First-principles data

compound & space group & functional & molar heat capacity at constant volume at 50 K [J/(mol K)] & molar heat capacity at constant volume at 100 K [J/(mol K)] & molar heat capacity at constant volume at 200 K [J/(mol K)] & molar heat capacity at constant volume at 298 K [J/(mol K)] & molar heat capacity at constant volume at 600 K [J/(mol K)] & molar heat capacity at constant volume at 1000 K [J/(mol K)] & expt. \\
\hline
Ti$_4$Sr$_2$O$_9$F$_2$ & C2/m, No. 12 & DFT-r2SCAN & 51 & 141 & 267 & 330 & 394 & 413 & - \\
AcSI & R-3m & r2SCAN+rVV10 & 36.3 & 55.8 & 68.4 & 71.7 & 74.1 & 74.4 & - \\
FrYbCl3 & Pm-3m & r2SCAN+rVV10 & 70.0 & 99.5 & 116.5 & 120.5 & 123.5 & 124.5 & - \\
CdRb$_2$P$_2$O$_7$ & P2$_1$/c, No. 14 & DFT-r2SCAN & 71 & 121 & 178 & 212 & 265 & 284 & - \\
In$_2$Se$_2$S & I4$_1$md, No. 109 & r2SCAN+rVV10 & 50.5 & 85.0 & 110.5 & 117.5 & 123.0 & 124.0 & - \\
V$_2$TiSe$_4$ & C2/m, No. 12 & DFT-r2SCAN & 43.4 & 107.8 & 152.6 & 163.8 & 172.2 & 173.6 & - \\
MnYF$_5$ & C2/c, No. 15 & r2SCAN+U & 37.8 & 84.7 & 133.0 & 152.6 & 168.7 & 172.2 & - \\
ilmenite-type manganese metastannate (MnSnO3) & - & r2SCAN+U & 13.5 & 39.5 & 78.0 & 97.5 & 116.5 & 121.5 & - \\
UCaKCl$_6$ & P-31c, No. 163 & r2SCAN+U & 96.3 & 161.1 & 203.4 & 214.2 & 222.3 & 223.2 & - \\
PdY$_2$O$_4$ & Pbca, No. 61 & DFT-r2SCAN & 21.0 & 58.8 & 112.7 & 139.3 & 164.5 & 170.8 & - \\
CsMnF$_4$·2H$_2$O & C2/c, No. 15 & r2SCAN+U & 55 & 103 & 162 & 194 & 238 & 259 & - \\
Cr$_3$Sr$_2$O$_8$ & P-1, No. 2 & r2SCAN+U & 31 & 91 & 190 & 244 & 300 & 315 & - \\
CaNi$_2$FeP$_3$O$_{12}$ & Imma, No. 74 & r2SCAN+U & 36 & 122 & 243 & 315 & 414 & 448 & - \\
Péligot's salt (potassium chlorochromate) (KCrO3Cl) & - & DFT-r2SCAN & 46.8 & 76.2 & 103.8 & 118.2 & 137.4 & 144.6 & - \\
copper germanium sulfide (Cu$_2$GeS$_3$) & Cmc2$_1$, No. 36 & DFT-r2SCAN & 38.4 & 79.8 & 121.2 & 135.6 & 145.8 & 148.2 & Cu2GeS3 (high-temperature, F-43m): heat capacity 151 J/(mol K) (300 K) \\
Tb$_3$WO$_9$B & P6$_3$, No. 173 & DFT-r2SCAN & 46 & 112 & 202 & 252 & 314 & 335 & - \\
hexagonal close-packed zirconium (Zr) & - & DFT-r2SCAN & 9.4 & 18.5 & 23.0 & 24.1 & 24.7 & 24.9 & heat capacity 25.2 J/(mol K) (α, 300 K) \\
ScSi$_4$B$_{18}$C & C2/m, No. 12 & DFT-r2SCAN & 14 & 58 & 180 & 302 & 487 & 554 & - \\
Zn$_3$Rb$_2$S$_4$ & Ibam, No. 72 & DFT-r2SCAN & 81.0 & 144.0 & 194.4 & 209.7 & 220.5 & 223.2 & - \\
NdTeF & P4/nmm, No. 129 & DFT-r2SCAN & 26.4 & 51.6 & 67.2 & 71.1 & 73.8 & 74.4 & - \\
Mg2SnF6 & P-31m & DFT-r2SCAN & 41.4 & 94.5 & 162.9 & 191.7 & 215.1 & 221.4 & - \\
monoclinic stannous fluoride (SnF2) & - & DFT-r2SCAN & 24.6 & 44.7 & 62.4 & 68.4 & 73.2 & 74.1 & heat capacity 72.4 J/(mol K) (298.15 K) \\
ZnCa$_2$O$_3$ & Cmc2$_1$, No. 36 & DFT-r2SCAN & 16.8 & 51.6 & 101.4 & 123.6 & 142.2 & 147.0 & - \\
GaCsS$_2$-mC16 & - & r2SCAN+rVV10 & 40.0 & 62.8 & 84.4 & 92.0 & 97.6 & 99.2 & - \\